DFT results

Within r2SCAN+rVV10, tetragonal Ca$_{2}$LaN (P4/nmm, No. 129) is found to have an energy above the hull (EAH) of 40 meV/atom, a cohesive energy of 4.12 eV per atom, a density of states at the Fermi level of 0.58 per eV per atom, a bare electronic specific heat coefficient γ of 5.44 mJ/(mol K²) and a crystal density of 3.35 g/cm^3.